Simulation summary

Formula  Space group  Method  Result
Al1 In2 N3  P-3m1, No. 164  GGA-PBE  volume of the conventional unit cell 68.94 Å³; number of atoms in the cell 6; volume per atom 11.49 Å³
Se6 Ti1 Zr1  P-1, No. 2  rev-vdW-DF2  volume of the conventional unit cell 363.2 Å³; number of atoms in the cell 16
Ca2 Cd1 Hg1 Se4  I-42m, No. 121  r²SCAN+rVV10  volume of the conventional unit cell 507.5 Å³; number of formula units Z 2; volume per atom 31.72 Å³
MgYAg2  P4/mmm  r²SCAN  volume of the conventional unit cell 84.35 Å³; number of formula units Z 1
Pb2STe  P-1  r²SCAN  volume of the conventional unit cell (8 atoms) 244.1 Å³; volume per atom 30.52 Å³
Li3Ti3Ta2Co5Ge5  C2  r²SCAN+rVV10  volume of the conventional unit cell 468.7 Å³; number of atoms in the cell 36
Bi1 Na1 Te2  R-3m, No. 166  GGA-PBE  volume of the conventional unit cell (hexagonal axes) 403.9 Å³; number of formula units Z 3
Cu1 Rb1 S3 Zr1  Cmcm, No. 63  B3LYP  volume of the conventional unit cell 577.7 Å³; number of atoms in the cell 24; volume per atom 24.07 Å³
rock-salt InN  Fm-3m, No. 225  DFT-LDA  volume of the conventional unit cell 97.19 Å³; number of formula units Z 4; volume per atom 12.15 Å³
C15 ZrZn2  -  PET-MAD-S 1.6 (machine-learned potential)  volume of the conventional unit cell 393.7 Å³; number of atoms in the cell 24; volume per atom 16.41 Å³
Al1 Ca1 Cl5  C2/c, No. 15  MACE-MPA-0 (machine-learned potential)  volume of the conventional unit cell 735.3 Å³; number of formula units Z 4
H6 K1 Mg1 Y1  P3m1, No. 156  r²SCAN  volume of the conventional unit cell 95.99 Å³; number of atoms in the cell 9
Zr3N4  R-3m  vdW-DF-cx  volume of the conventional unit cell (hexagonal axes, 21 atoms) 256.3 Å³
Ag1 Cl6 Lu1 Rb2  Fm-3m, No. 225  SCAN0  volume of the conventional unit cell (40 atoms) 1156 Å³; volume per atom 28.90 Å³
As1 Bi1 Y2  I41/amd, No. 141  r²SCAN  volume of the conventional unit cell 450.9 Å³; number of atoms in the cell 16
Ag1 Mn1 O8 S2  C2/m, No. 12  r²SCAN+U  volume of the conventional unit cell 307.4 Å³; number of atoms in the cell 24; volume per atom 12.81 Å³
Ga1 Mg1 Pt2  P4/mmm, No. 123  r²SCAN  volume of the conventional unit cell (4 atoms) 59.72 Å³; volume per atom 14.93 Å³
Al1 In1 Sn2  P4/mmm, No. 123  r²SCAN  volume of the conventional unit cell 98.24 Å³; number of formula units Z 1
HfCuGe2  P4/nmm  r²SCAN  volume of the conventional unit cell 129.1 Å³; number of formula units Z 2
Ni1 Y2 Zn1  Amm2, No. 38  MS-B86bl  volume of the conventional unit cell 175.9 Å³; number of formula units Z 2
Pd2AgSb2  C2/m  r²SCAN  volume of the conventional unit cell 203.9 Å³; number of formula units Z 2
In1 Te1  R3m, No. 160  PET-OMAD-S+D3(BJ) (machine-learned potential)  volume of the conventional unit cell (hexagonal axes, Z = 6) 391.8 Å³
Au2 Bi1 Ca4 P1  P2/m, No. 10  GGA-PBEsol  volume of the conventional unit cell 191.5 Å³; number of formula units Z 1
Ag3ScZrTe5  P-1  r²SCAN+rVV10  volume of the conventional unit cell (80 atoms) 2135 Å³